{"formula": "SbAsP2", "sg": "Cm", "xc": "r2SCAN+rVV10", "electron effective mass m* [m_0]": 0.28}
{"formula": "Tl5AtF8", "sg": "I-4, #82", "xc": "r²SCAN", "electron effective mass m* [m_0]": 1.50}